monoclinic Nd2MgSnO6 in P21/c / r2SCAN meta-GGA / vibrational entropy (50 K) 13 J/(mol K) / vibrational entropy (100 K) 50 J/(mol K) / vibrational entropy (200 K) 132 J/(mol K) / vibrational entropy (298 K) 204 J/(mol K) / vibrational entropy (600 K) 357 J/(mol K) / vibrational entropy (1000 K) 479 J/(mol K)
tetragonal LaMgPtGe2 in I-4m2 / r2SCAN meta-GGA / energy above hull 0.0 meV/atom / cohesive energy 4.71 eV/atom / states at Fermi level 0.26 per eV per atom / unenhanced Sommerfeld coefficient 3.05 mJ/(mol K²) / density 8.35 g/cm³ / formation energy with spin-orbit coupling -0.883 eV/atom